{"formula": "CaCu5-type GdCu₅", "xc": "r2SCAN meta-GGA", "density of states at the Fermi level [per eV per atom]": 0.57}
{"formula": "Mg₆RhGa₂", "sg": "P6̄2m, hexagonal", "xc": "r2SCAN meta-GGA", "density of states at the Fermi level [per eV per atom]": 0.26}
{"formula": "PdAu₂Zn", "sg": "I4/mmm, tetragonal", "xc": "r2SCAN meta-GGA", "density of states at the Fermi level [per eV per atom]": 0.26}
{"formula": "TbTc2", "sg": "P63/mmc", "xc": "r2SCAN meta-GGA", "density of states at the Fermi level [per eV per atom]": 1.12}
{"formula": "Mg₃ZnGa₃", "sg": "C2/m, monoclinic", "xc": "r2SCAN meta-GGA", "density of states at the Fermi level [per eV per atom]": 0.28}
{"formula": "Mg14ZrNi", "sg": "P-6m2", "xc": "r2SCAN meta-GGA", "density of states at the Fermi level [per eV per atom]": 0.37}
{"formula": "Zr₂Co₃Sn₂", "sg": "R3m, rhombohedral", "xc": "r2SCAN meta-GGA", "density of states at the Fermi level [per eV per atom]": 0.62}
{"formula": "Sr₃Pd₂Sn₉", "sg": "Immm, orthorhombic", "xc": "r2SCAN meta-GGA", "density of states at the Fermi level [per eV per atom]": 0.42}
{"formula": "LaRhGeSi2", "sg": "I4mm", "xc": "r2SCAN meta-GGA", "density of states at the Fermi level [per eV per atom]": 0.33}
{"formula": "Sc₂Co₇", "sg": "C2/m, monoclinic", "xc": "r2SCAN meta-GGA", "density of states at the Fermi level [per eV per atom]": 0.90}
{"formula": "HfNbZn4", "sg": "F-43m", "xc": "r2SCAN meta-GGA", "density of states at the Fermi level [per eV per atom]": 0.51}
{"formula": "Y₂Zn₁₅Al₂", "sg": "R3̄m, rhombohedral", "xc": "r2SCAN meta-GGA", "density of states at the Fermi level [per eV per atom]": 0.17}
{"formula": "PtCu4Au5", "sg": "P4/mmm", "xc": "r2SCAN meta-GGA", "density of states at the Fermi level [per eV per atom]": 0.32}
{"formula": "RhCu₂", "sg": "P3̄m1, trigonal", "xc": "r2SCAN meta-GGA", "density of states at the Fermi level [per eV per atom]": 0.54}
{"formula": "La₃Mg₃Ru₂", "sg": "C2/m, monoclinic", "xc": "r2SCAN meta-GGA", "density of states at the Fermi level [per eV per atom]": 0.82}
{"formula": "Ni₃PdGe₄", "sg": "Pm, monoclinic", "xc": "r2SCAN meta-GGA", "density of states at the Fermi level [per eV per atom]": 0.30}